formula  symmetry  theory  CB-edge spin splitting Δ_c from r2SCAN [meV]  linear spin-splitting coefficient at the conduction band minimum (r2SCAN) [eV Å]  Rashba contribution to the spin texture at the conduction band edge (r2SCAN) [%]  valence-band-edge valley splitting calculated with r²SCAN [meV]
cubic SrTiO3  Pm-3m  r2SCAN with spin-orbit coupling  0.000  0.00  0.00  0.000